Calculated properties

According to r2SCAN, CaIrAl5 (space group P4/mmm) has an elastic constant C11 of 204 GPa, an elastic constant C12 of 28.5 GPa, an elastic constant C13 of 52.1 GPa, an elastic constant C33 of 160 GPa, an elastic constant C44 of 80.9 GPa and an elastic constant C66 of 46.5 GPa.
According to r2SCAN, Al4Fe3Ir (space group Pmmm) has an elastic constant C44 of 21.7 GPa, an elastic constant C55 of 116 GPa and an elastic constant C66 of 119 GPa.
According to r2SCAN+rVV10, C20H12FeN8Pd (space group P-1) has an elastic constant C24 of -1.5 GPa, an elastic constant C25 of 4.9 GPa, an elastic constant C26 of -1.3 GPa, an elastic constant C34 of -5.1 GPa, an elastic constant C35 of 5.2 GPa and an elastic constant C36 of -4.3 GPa.
According to r2SCAN, CuSiYb (space group P63/mmc) has an elastic constant C11 of 181 GPa, an elastic constant C12 of 63.0 GPa, an elastic constant C13 of 57.3 GPa, an elastic constant C33 of 78.3 GPa and an elastic constant C44 of 53.6 GPa.